Simulation summary

crystal	symmetry	theory	remark	result
TaW3Si8	Immm	r²SCAN	-	volume of the unit cell (24 atoms) 328.2 Å³
half-Heusler MnPtSn	-	r²SCAN	-	unit-cell volume 239.0 Å³; number of atoms in the cell 12
Mg3CuGa2Al3	P-62m	r²SCAN	-	unit cell volume 155.9 Å³; number of formula units Z 1
AlAu$_4$In$_2$Sn$_3$	P3m1	r²SCAN	-	unit cell volume 228.2 Å³; number of formula units Z 1
InAl2P3	P3m1	r²SCAN	-	unit cell volume 132.8 Å³; number of atoms in the cell 6
NbRhGe	Pnma	r²SCAN	-	unit-cell volume (Z = 4) 184.8 Å³; volume per atom 15.40 Å³
Pb3GeO8	P2	r²SCAN	-	unit cell volume 150.7 Å³; number of atoms in the cell 12; volume per atom 12.56 Å³
AuInNi$_2$Sb	P3m1	WC	-	cell volume 84.84 Å³; number of atoms in the cell 5
AuNbF6	Fm-3m	HSE	-	cell volume V (Z = 4) 697.2 Å³
TiCrFe2S4	P2/m	GGA-PBE	-	unit-cell volume (8 atoms) 116.6 Å³
NdOI	P4/nmm	GGA-PBE	-	unit-cell volume (6 atoms) 174.2 Å³; volume per atom 29.04 Å³
CsHg$_2$Se$_4$Tl	I222	PET-MAD-S 1.6+D3(BJ) (machine-learned potential)	-	conventional cell volume (Z = 2) 546.6 Å³
AuGaMgSe$_3$	Cm	HSE	-	volume of the conventional unit cell 302.7 Å³; number of atoms in the cell 12; volume per atom 25.23 Å³
Br$_4$FeRb$_2$	I4/mmm	MACE-MPA-0 (machine-learned potential)	not the ground state	unit-cell volume (14 atoms) 489.4 Å³; volume per atom 34.96 Å³
Hf$_3$N$_8$Sn$_3$	P$\bar{6}$	r²SCAN	-	cell volume (14 atoms) 235.0 Å³
CsMgScSe$_3$	Cmcm	r²SCAN+rVV10	-	cell volume (24 atoms) 691.0 Å³
AuPS2	Cm	PET-OMAD-S+D3(BJ) (machine-learned potential)	-	volume of the conventional unit cell 155.9 Å³; number of formula units Z 2
Mo3NbSe8	P-6m2	r²SCAN+D3(BJ)	-	volume of the conventional unit cell (12 atoms) 249.0 Å³
ZnZr$_2$	I4/mmm	GGA-PBE	-	volume of the unit cell 123.1 Å³; number of atoms in the cell 6
Al$_2$MgSe$_4$	I$\bar{4}$2m	r²SCAN	-	unit cell volume 353.2 Å³; number of atoms in the cell 14; volume per atom 25.23 Å³
Cu$_2$InSb	P$\bar{6}$m2	GGA-PBE	-	conventional cell volume 77.29 Å³; number of formula units Z 1
MoNi$_2$	Cmcm	optB88-vdW	-	volume of the unit cell (Z = 4) 147.7 Å³
In$_3$Rh$_2$	P$\bar{3}$m1	DFT-LDA	-	unit cell volume (5 atoms) 92.12 Å³
hexagonal close-packed Rh	-	BLYP	-	volume of the conventional unit cell 29.93 Å³; number of atoms in the cell 2